Calculated properties

When KMgPO4 (Pna21) is calculated with r²SCAN, of the electrons alone, at long wavelengths, the birefringence Δn is 0.011 and the refractive index (RI) is 1.514.